| Crystal | Space group | Theory | Result |
|---|---|---|---|
| PbS2 | P42/nmc | PBE+D3(BJ) | unit cell volume (6 atoms) 154.7 Å³ |
| Pd2Te2Y7 | #44 | r²SCAN+rVV10 | cell volume 599.9 Å³; number of atoms in the cell 22 |
| Dy4Sb3Se | Cmmm | DFT-r2SCAN | unit cell volume 450.4 Å³; number of formula units Z 2 |
| Nb5Pt | #12 | MS-PBEl | conventional cell volume (Z = 2) 207.8 Å³; volume per atom 17.32 Å³ |
| Al3AsP2 | P3m1 | DFT-PBEsol | volume of the unit cell (Z = 1) 127.5 Å³; volume per atom 21.26 Å³ |
| ScZn2SbS5O | P1 | DFT-r2SCAN | cell volume V (Z = 1) 187.0 Å³ |
| GeIn2Se5 | #2 | r²SCAN+rVV10 | unit cell volume (Z = 4) 820.2 Å³ |
| Sc2Ru | Fd-3m | DFT-PBEsol | cell volume (96 atoms) 1770 Å³ |